DFT results

We ran PET-OMat-S (machine-learned potential) on Sr₄AlGa₃Si₄H₄ (P3m1, No. 156) and found that its unit cell volume is 303.6 Å³ and its number of formula units Z is 1.
When the rubidium copper sulfide RbCu₅S₃ (Pmma, No. 51) is calculated with r²SCAN+rVV10, the cell volume V is 315.5 Å³ and the number of formula units Z is 2.
When W3MoSe8 (P-6m2) is calculated with GFN1-xTB (tight binding), the unit cell volume (12 atoms) is 228.5 Å³ and the volume per atom is 19.04 Å³.
We ran PBEsol on rutile-type silica and found that its volume of the unit cell (6 atoms) is 47.17 Å³ and its volume per atom is 7.862 Å³.